Computed values

1. tetragonal AlGaTa₄ (space group P4/mcc, no. 124): r²SCAN perceptual lightness L* 78, CIELAB a* -1, b* (CIELAB color) 1, C* 1
2. Sr2InBi5 (space group I4/mmm): r2SCAN+rVV10 perceptual lightness L* 89, CIELAB a* 0.00, b* (CIELAB color) 3, C* 3
3. Ni (space group R-3m): r²SCAN perceptual lightness L* 87, CIELAB a* 0.00, b* (CIELAB color) 1, C* 1
4. Sc2IrSi (space group P21/m): r²SCAN perceptual lightness L* 75, CIELAB a* 2, b* (CIELAB color) 3, C* 3
5. orthorhombic Ga₂Pd₂Ba₃ (space group Immm, no. 71): r²SCAN perceptual lightness L* 78, CIELAB a* -1, b* (CIELAB color) 4, C* 4
6. Ta5GaSi2 (space group I4/mcm): r²SCAN perceptual lightness L* 76, CIELAB a* 1, b* (CIELAB color) 4, C* 4
7. monoclinic Cu₂YAs₂O₄Se₂ (space group C2/m, no. 12): r²SCAN perceptual lightness L* 61, CIELAB a* -1, b* (CIELAB color) 2, C* 2
8. SrAg3Ge (space group P4/nmm): r²SCAN perceptual lightness L* 85, CIELAB a* -3, b* (CIELAB color) 2, C* 4
9. monoclinic Ga₅ZnAg (space group C2/c, no. 15): r²SCAN perceptual lightness L* 94, CIELAB a* 0.00, b* (CIELAB color) 0.00, C* 1
10. hexagonal AgCuIrMg₃Y₃ (space group P6̄, no. 174): r²SCAN perceptual lightness L* 80, CIELAB a* 4, b* (CIELAB color) 4, C* 5
11. orthorhombic GaAg (space group Pnma, no. 62): r²SCAN perceptual lightness L* 88, CIELAB a* 1, b* (CIELAB color) -2, C* 2
12. orthorhombic In₂Pd₂Ba₇ (space group Cmmm, no. 65): r²SCAN perceptual lightness L* 70, CIELAB a* 4, b* (CIELAB color) 3, C* 4
13. hexagonal Bi₂AlZr₃Hf₃ (space group P6̄2m, no. 189): r²SCAN perceptual lightness L* 78, CIELAB a* -2, b* (CIELAB color) 11, C* 11
14. cubic molybdenum mononitride (MoN) (space group Pm3̄m, no. 221): r²SCAN perceptual lightness L* 77, CIELAB a* 7, b* (CIELAB color) -4, C* 8
15. tetragonal AlHfIr₂ (space group P4/mmm, no. 123): r²SCAN perceptual lightness L* 72, CIELAB a* 5, b* (CIELAB color) 2, C* 5
16. Mg5Pd6Al (space group Immm): r²SCAN perceptual lightness L* 83, CIELAB a* 2, b* (CIELAB color) 14, C* 14